DFT results

r2SCAN+rVV10 predicts that BaAu<sub>2</sub>Br<sub>8</sub> (I422) has a cell volume V (Z = 2) of 723.8 Å³.
HSE06+D3 predicts that In<sub>2</sub>AlGa<sub>3</sub>Se<sub>6</sub> (Cm) has a cell volume V of 646.2 Å³ and a number of atoms in the cell of 24.
DFT (r2SCAN) gives ZnIn2SnP4 (I-42m) a cell volume V of 386.6 Å³ and a number of atoms in the cell of 16.
r2SCAN+SOC gives delafossite PdCoO<sub>2</sub> a cell volume V (hexagonal axes) of 122.8 Å³, a number of atoms in the cell of 12 and a volume per atom of 10.23 Å³.
r2SCAN+rVV10 predicts that Na<sub>2</sub>BiSbSe<sub>4</sub> (P2/m) has a cell volume V (Z = 1) of 207.0 Å³ and a volume per atom of 25.88 Å³.
DFT-LDA gives ordered PtIn<sub>0.75</sub>Ga<sub>0.25</sub> (Pmm2) a cell volume V of 149.5 Å³ and a number of atoms in the cell of 8.
DFT-LDA gives InGaO3 (C2/m) a cell volume V (Z = 4) of 227.1 Å³.
DFT (r2SCAN) predicts that Cs<sub>2</sub>Ti(TeO<sub>3</sub>)<sub>3</sub> (P6<sub>3</sub>/m) has a cell volume V (Z = 2) of 619.2 Å³.
DFT (r2SCAN) gives GaCr<sub>4</sub>S<sub>8</sub> (F-43m) a cell volume V (Z = 4) of 964.1 Å³.
DFT (PBEsol) gives VW (Fd-3m) a cell volume V (16 atoms) of 229.3 Å³ and a volume per atom of 14.33 Å³.
SevenNet-l3i5 (machine-learned potential) gives Ba<sub>2</sub>SrRuSe<sub>6</sub> (I4/m) a cell volume V of 589.6 Å³ and a number of formula units Z of 2.
DFT (r2SCAN) gives rhombohedral lanthanum orthoferrite a cell volume V (hexagonal axes, 30 atoms) of 362.4 Å³.
DFT (PBEsol) gives Sr<sub>2</sub>ZnSb<sub>2</sub> (Cmc2<sub>1</sub>) a cell volume V (Z = 4) of 623.3 Å³ and a volume per atom of 31.17 Å³.
DFT (PBEsol) gives CaRu<sub>2</sub>GeP (Fmm2) a cell volume V (Z = 4) of 332.2 Å³ and a volume per atom of 16.61 Å³.
DFT (r2SCAN) gives LiGdPb (P6<sub>3</sub>mc) a cell volume V of 146.9 Å³, a number of atoms in the cell of 6 and a volume per atom of 24.48 Å³.
rVV10 predicts that SnPt<sub>3</sub>S<sub>4</sub>Se<sub>4</sub> (Cm) has a cell volume V (Z = 2) of 535.1 Å³.